Simulation summary

orthorhombic TaVSi (Pnma) by r2SCAN meta-GGA → volume 14 Å³/atom
alpha-SrCN$_2$ (Pnma), N vacancy defect, Wyckoff 4c, x = 0.42, y = 0.25, z = 0.32 by r2SCAN with HSE06 band edges → zero phonon line (hole capture at charge 0) 3.58 eV, relaxation energy (hole capture at charge 0) 1.12 eV, mean phonon energy (hole capture at charge 0) 116 meV, classical barrier to nonradiative capture (hole capture at charge 0) 1.34 eV, emission peak if radiative (hole capture at charge 0) 2.46 eV, emission width at 300 K (hole capture at charge 0) 0.86 eV
RuSiSe (Pmn21) by r2SCAN+rVV10 → bulk modulus 156 GPa
SrFeB (P4/nmm), (100) surface, 5.5 Å film by PBEsol+DMFT → largest lasting moment of a d shell in the paramagnet 0.760 μB, largest instantaneous moment of a d shell 1.841 μB, mass enhancement of the quasiparticles 1.704
orthorhombic La$_5$ScIn$_6$ (Immm) by r2SCAN meta-GGA → shear modulus 20.3 GPa, Young's modulus 53.9 GPa, Poisson ratio 0.33, density 6.73 g/cm³, hydrostatic bulk modulus 52.9 GPa, universal anisotropy index 5.5
SrAg3Al2 (P6/mmm), -3% uniaxial strain along [0001] by HLE17 → calculated band gap 0.0 eV
tetragonal RuZn$_3$ (I4/mmm) by r2SCAN meta-GGA → mean Bader charge (Ru) -0.59 e, mean Bader charge (Zn) 0.20 e
tetragonal ordered AlP$_{0.2}$As$_{0.8}$ (I-4m2) by MS1 → hole mass (harmonic mean over directions) 0.299 m_e
Cu2MoO4 (C2/c), no spin by r2SCANh → formation energy -1.4 eV/atom
rhombohedral FeIn$_2$AlO$_6$ (R3), at T = 300 K by r2SCAN+U → cubic forces at classical thermal displacements percent of harmonic 14, four phonon percent of heat carrying phonons scattering 4, tunnelling percent of conductivity 3
rhombohedral KSmTe$_2$ (R-3m), hole transport by HSE06 hybrid DFT → highest power factor over relaxation time (300 K) 8.6 ×10¹⁰ W/(m K² s), highest power factor over relaxation time (600 K) 22 ×10¹⁰ W/(m K² s), highest power factor over relaxation time (900 K) 34 ×10¹⁰ W/(m K² s)
Co$_4$Cu, thin (110)-oriented layer, approximately 12 Å thick, {210} in cubic notation by DFT (PBEsol) → net magnetic moment 1.4 μB/atom
orthorhombic Hf$_3$GeAs$_2$ (Immm) by r2SCAN meta-GGA → nearest neighbours (Hf–Ge) 2.68 Å, nearest neighbours (Hf–As) 2.70 Å
trigonal Ta$_3$TeIBr$_6$ (P3m1) by r2SCAN+rVV10 → hole mass (in the ab plane) 8.0 m_e, hole mass (along c) 5.1 m_e
monoclinic Ta$_6$S by r2SCAN meta-GGA → bulk modulus 205 GPa
tetragonal SrCa$_{14}$La (P4/mmm) by r2SCAN meta-GGA → log moment slope with log volume 0.88, hydrostatic bulk modulus 17.6 GPa
orthorhombic BaMg$_2$Pt (Cmcm) by r2SCAN meta-GGA → bulk modulus 38 GPa
Bi2HfF11 (Ibam) by r2SCAN meta-GGA → colour CIELAB (L*) 22, colour CIELAB (a*) 9, colour CIELAB (b*) -5, colour CIELAB (C*) 10
tetragonal BaLaNiO$_4$ (I4mm) by r2SCAN+U → permittivity at 633 nm (ε1) 2.5, permittivity at 633 nm (ε2) 2.5
scheelite-type LuVO$_4$ (I4$_1$/a) by r2SCAN meta-GGA → highest phonon frequency 917 cm-1, highest longitudinal phonon frequency at gamma 915 cm-1, mean phonon frequency 388 cm-1, Debye temperature of the mean phonon frequency 743 K, widest phonon gap 204 cm-1, zero point energy 72.1 meV/atom
hexagonal Tb$_5$Tl$_3$ (P6$_3$/mcm) by r2SCAN meta-GGA → mean interband ε2 from 800 to 2500 nm 27
tetragonal CaAl$_2$S$_4$ (I422) by HISS → lowest optical phonon at the zone centre (negative if imaginary) 68.04 cm⁻¹
monoclinic Ga$_4$AsPSb$_2$ (C2/m), 1/1 SL by DFT (PBEsol) → volume 20 Å³/atom
Te2SO4F6 (P212121) by r2SCAN meta-GGA → mean electron effective mass 5.20 m_e
Sc$_5$Si$_3$(10-10) covered by TaN(10-10) (P-62m) by r2SCAN+rVV10 → work of separation 3.86 J/m², shortest distance across 2.10 Å, contact potential 0.68 eV
Ag4Cu5Al3 (P3m1) by SOGGA → density of states within about 0.4 eV of the Fermi level 0.267 states/eV per atom
α-quartz SiO2 (P3221), Hf on Si's site next to S on O's site by r2SCAN meta-GGA → transition level above valence band (+1/0) 1.31 eV
triclinic C$_{12}$H$_{32}$O$_{22}$Yb$_2$ (P-1) by r2SCAN+rVV10 → gap slope with pressure 24.6 meV/GPa, calculated gap slope with log volume -0.57 eV, calculated least direct gap slope with log volume -0.58 eV, hydrostatic bulk modulus 23.3 GPa
monoclinic AlIn$_3$S$_2$Se$_4$ (Cm) by HSE06 hybrid DFT → mean distance from the In site to its 4 nearest neighbours 2.581 Å
monoclinic Rb$_2$AgAs$_3$Se$_6$ (P2$_1$/c), Ag vacancy defect, at the allowed chemical potentials that minimize its formation energy by r2SCAN+rVV10 with HSE06 band edges (remark: further charges may be stable) → formation energy with Fermi level at valence band top (charge 0) 0.61 eV, formation energy with Fermi level at valence band top (charge -1) 1.19 eV
rhombohedral Na$_2$LiWO$_3$F$_3$ (R3) by DFT (PBEsol) (remark: doubtful) → hole mass (harmonic mean over directions) 5.920 m_e
monoclinic Ba$_6$Ag$_3$N (P2$_1$/c) by r2SCAN meta-GGA → field gradient Vzz (N) 0.84 ×10²¹ V/m², field gradient's asymmetry (N) 0.48, quadrupole coupling size (N) 0.413 MHz, highest NQR line (N) 0.359 MHz